Calculated properties

GdOs2B2 (Fddd), 189Os Mössbauer spectrum by r2SCAN => isomer shift against a source of ¹⁸⁹Ir (Os) -0.87 mm/s